First-principles data

DFT (r2SCAN) run on orthorhombic Ir4CuAl2Ga (space group Fmm2, #42) finished: volume of the unit cell (Z = 4) = 427.4 Å³, volume per atom = 13.36 Å³
DFT (PBE) run on hexagonal BaUHg6 (space group P-6m2, #187) finished: unit cell volume (Z = 1) = 220.8 Å³, volume per atom = 27.60 Å³